Simulation summary

Ti8O5N3F8 (Pmmm) was studied in DFT (r2SCAN), where its ratio of the second-greatest to the greatest of the three principal plasma energies equals 0.70, its share of sunlight that a flat surface absorbs equals 60 %, its plasmonic quality −ε1/ε2 at 555 nm equals 0.00, its reflectance at 555 nm equals 13 % and its contrast of the reflectance between polarisations at 555 nm equals 16 points.

Nb2Ni5 (Ibam) was studied in DFT (r2SCAN), where its ratio of the second-greatest to the greatest of the three principal plasma energies equals 0.72, its share of sunlight that a flat surface absorbs equals 37 %, its transmittance of daylight through a film 10 nm thick equals 12 %, its plasmonic quality −ε1/ε2 at 633 nm equals 0.00, its reflectance at 633 nm equals 61 % and its contrast of the reflectance between polarisations at 633 nm equals 7 points.

tetragonal Tb5Tl3 (I4/mcm) was studied in DFT (r2SCAN), where its ratio of the second-greatest to the greatest of the three principal plasma energies equals 0.49, its share of sunlight that a flat surface absorbs equals 48 %, its transmittance of daylight through a film 10 nm thick equals 31 %, its plasmonic quality −ε1/ε2 at 250 nm equals 0.1573, its reflectance at 250 nm equals 47 % and its contrast of the reflectance between polarisations at 250 nm equals 1 points.

hexagonal Sr3FeVReO9 (P6_3mc) was studied in DFT (r2SCAN), where its ratio of the second-greatest to the greatest of the three principal plasma energies equals 1, its share of sunlight that a flat surface absorbs equals 76 %, its plasmonic quality −ε1/ε2 at 555 nm equals 0.00, its reflectance at 555 nm equals 15 % and its contrast of the reflectance between polarisations at 555 nm equals 8 points.

Within r²SCAN+rVV10, orthorhombic Na13Cd3 (Amm2) is found to have a ratio of the second-greatest to the greatest of the three principal plasma energies of 0.93, a share of sunlight that a flat surface absorbs of 14 %, a transmittance of daylight through a film 10 nm thick of 62 %, a plasmonic quality −ε1/ε2 at 633 nm of 3.62, a reflectance at 633 nm of 87 % and a contrast of the reflectance between polarisations at 633 nm of 3 points.

trigonal Mg2HfZr3N6 (P3m1) was studied in DFT (r2SCAN), where its ratio of the second-greatest to the greatest of the three principal plasma energies equals 1, its share of sunlight that a flat surface absorbs equals 63 %, its transmittance of daylight through a film 200 nm thick equals 9 %, its plasmonic quality −ε1/ε2 at 555 nm equals 0.00, its reflectance at 555 nm equals 17 % and its contrast of the reflectance between polarisations at 555 nm equals 0 points.

L12 scandium trialuminide was studied in DFT (r2SCAN), where its ratio of the second-greatest to the greatest of the three principal plasma energies equals 1, its share of sunlight that a flat surface absorbs equals 40 %, its transmittance of daylight through a film 10 nm thick equals 11 %, its plasmonic quality −ε1/ε2 at 633 nm equals 0.00, its reflectance at 633 nm equals 59 % and its contrast of the reflectance between polarisations at 633 nm equals 0 points.

Within r²SCAN+rVV10, Th2As3S (Pmma) is found to have a ratio of the second-greatest to the greatest of the three principal plasma energies of 0.82, a share of sunlight that a flat surface absorbs of 51 %, a transmittance of daylight through a film 10 nm thick of 44 %, a plasmonic quality −ε1/ε2 at 633 nm of 0.00, a reflectance at 633 nm of 35 % and a contrast of the reflectance between polarisations at 633 nm of 8 points.

hexagonal Hf2Sn (P6_3/mmc) was studied in DFT (r2SCAN), where its ratio of the second-greatest to the greatest of the three principal plasma energies equals 0.62, its share of sunlight that a flat surface absorbs equals 42 %, its transmittance of daylight through a film 10 nm thick equals 24 %, its plasmonic quality −ε1/ε2 at 633 nm equals 0.00, its reflectance at 633 nm equals 54 % and its contrast of the reflectance between polarisations at 633 nm equals 7 points.

Within DFT (r2SCAN), tetragonal Fe5Zn4 (I4/mmm) is found to have a ratio of the second-greatest to the greatest of the three principal plasma energies of 0.96, a share of sunlight that a flat surface absorbs of 34 %, a transmittance of daylight through a film 10 nm thick of 30 %, a plasmonic quality −ε1/ε2 at 633 nm of 0.51, a reflectance at 633 nm of 62 % and a contrast of the reflectance between polarisations at 633 nm of 2 points.

Within DFT (r2SCAN), cubic Ca3LaIr (Pm-3m) is found to have a ratio of the second-greatest to the greatest of the three principal plasma energies of 1, a share of sunlight that a flat surface absorbs of 46 %, a transmittance of daylight through a film 10 nm thick of 28 %, a plasmonic quality −ε1/ε2 at 633 nm of 0.00, a reflectance at 633 nm of 48 % and a contrast of the reflectance between polarisations at 633 nm of 0 points.

tetragonal Hf2Ni2Sn (P4_2/mnm) was studied in DFT (r2SCAN), where its ratio of the second-greatest to the greatest of the three principal plasma energies equals 0.77, its share of sunlight that a flat surface absorbs equals 43 %, its transmittance of daylight through a film 10 nm thick equals 19 %, its plasmonic quality −ε1/ε2 at 633 nm equals 0.00, its reflectance at 633 nm equals 56 % and its contrast of the reflectance between polarisations at 633 nm equals 1 points.

Within DFT (r2SCAN), Li2PtIn (P4/nmm) is found to have a ratio of the second-greatest to the greatest of the three principal plasma energies of 1, a share of sunlight that a flat surface absorbs of 31 %, a transmittance of daylight through a film 10 nm thick of 33 %, a plasmonic quality −ε1/ε2 at 633 nm of 0.72, a reflectance at 633 nm of 70 % and a contrast of the reflectance between polarisations at 633 nm of 10 points.